DFT results

r²SCAN+rVV10 predicts that the manganese titanium selenide Mn2TiSe3 (Pm) has a mean atoms-in-molecules (AIM) charge on Mn of 0.94 e, a mean atoms-in-molecules (AIM) charge on Ti of 1.42 e and a mean atoms-in-molecules (AIM) charge on Se of -1.10 e.

r2SCAN predicts that the sodium copper uranium sulfide NaCuUS3 (Cmcm) has a mean atoms-in-molecules (AIM) charge on Na of 0.89 e, a mean atoms-in-molecules (AIM) charge on Cu of 0.43 e, a mean atoms-in-molecules (AIM) charge on U of 2.07 e and a mean atoms-in-molecules (AIM) charge on S of -1.13 e.

r2SCAN predicts that Hf2Pd9Ag (P4/mmm) has a mean atoms-in-molecules (AIM) charge on Hf of 1.86 e, a mean atoms-in-molecules (AIM) charge on Pd of -0.42 e and a mean atoms-in-molecules (AIM) charge on Ag of 0.10 e.

r²SCAN+rVV10 predicts that C9H10AgNO3 (P21) has a mean atoms-in-molecules (AIM) charge on Ag of 0.57 e, a mean atoms-in-molecules (AIM) charge on C of 0.26 e, a mean atoms-in-molecules (AIM) charge on O of -1.25 e, a mean atoms-in-molecules (AIM) charge on N of -1.11 e and a mean atoms-in-molecules (AIM) charge on H of 0.20 e.

r2SCAN gives AgCuOS (P21/m) a mean atoms-in-molecules (AIM) charge on Ag of 0.55 e, a mean atoms-in-molecules (AIM) charge on Cu of 1.16 e, a mean atoms-in-molecules (AIM) charge on O of -1.04 e and a mean atoms-in-molecules (AIM) charge on S of -0.67 e.

r²SCAN+U predicts that tavorite Li2FeV(PO4)2F2 has a mean atoms-in-molecules (AIM) charge on Li of 0.92 e, a mean atoms-in-molecules (AIM) charge on Fe of 2.10 e, a mean atoms-in-molecules (AIM) charge on V of 2.07 e, a mean atoms-in-molecules (AIM) charge on P of 3.89 e, a mean atoms-in-molecules (AIM) charge on O of -1.53 e and a mean atoms-in-molecules (AIM) charge on F of -0.79 e.

r²SCAN+rVV10 gives the barium copper vanadium telluride BaCuVTe3 (Cmcm) a mean atoms-in-molecules (AIM) charge on Ba of 1.37 e, a mean atoms-in-molecules (AIM) charge on Cu of 0.18 e, a mean atoms-in-molecules (AIM) charge on V of 1.20 e and a mean atoms-in-molecules (AIM) charge on Te of -0.92 e.

r2SCAN predicts that the rubidium nickel manganese sulfide RbNiMnS3 (P21/m) has a mean atoms-in-molecules (AIM) charge on Rb of 0.83 e, a mean atoms-in-molecules (AIM) charge on Ni of 0.62 e, a mean atoms-in-molecules (AIM) charge on Mn of 1.34 e and a mean atoms-in-molecules (AIM) charge on S of -0.93 e.

r²SCAN+U predicts that the lithium manganese vanadium fluoride LiMnVF6 (P321) has a mean atoms-in-molecules (AIM) charge on Li of 0.92 e, a mean atoms-in-molecules (AIM) charge on Mn of 1.68 e, a mean atoms-in-molecules (AIM) charge on V of 2.13 e and a mean atoms-in-molecules (AIM) charge on F of -0.79 e.

r2SCAN gives the calcium rhodium antimonide Ca3Rh2Sb3 (Cmcm) a mean atoms-in-molecules (AIM) charge on Ca of 1.39 e, a mean atoms-in-molecules (AIM) charge on Rh of -1.05 e and a mean atoms-in-molecules (AIM) charge on Sb of -0.69 e.

r2SCAN predicts that SrMg3Zn3 intermetallic (P63/m) has a mean atoms-in-molecules (AIM) charge on Sr of 1.26 e, a mean atoms-in-molecules (AIM) charge on Mg of 1.16 e and a mean atoms-in-molecules (AIM) charge on Zn of -1.58 e.

r2SCAN gives TiAuZn intermetallic (P63/mmc) a mean atoms-in-molecules (AIM) charge on Ti of 1.32 e, a mean atoms-in-molecules (AIM) charge on Au of -1.42 e and a mean atoms-in-molecules (AIM) charge on Zn of 0.10 e.

r²SCAN+rVV10 predicts that Cs2TiBr4Cl2 (C2/m) has a mean atoms-in-molecules (AIM) charge on Cs of 0.86 e, a mean atoms-in-molecules (AIM) charge on Ti of 2.01 e, a mean atoms-in-molecules (AIM) charge on Br of -0.61 e and a mean atoms-in-molecules (AIM) charge on Cl of -0.65 e.

r2SCAN gives Mg2SbH (P21/m) a mean atoms-in-molecules (AIM) charge on Mg of 1.60 e, a mean atoms-in-molecules (AIM) charge on Sb of -2.33 e and a mean atoms-in-molecules (AIM) charge on H of -0.87 e.

r²SCAN+rVV10 predicts that Ag2PoSe3 (C2/c) has a mean atoms-in-molecules (AIM) charge on Ag of 0.39 e, a mean atoms-in-molecules (AIM) charge on Po of 1.00 e and a mean atoms-in-molecules (AIM) charge on Se of -0.60 e.

r2SCAN gives NbPd9Ga2 intermetallic (P4/mmm) a mean atoms-in-molecules (AIM) charge on Nb of 1.56 e, a mean atoms-in-molecules (AIM) charge on Pd of -0.32 e and a mean atoms-in-molecules (AIM) charge on Ga of 0.66 e.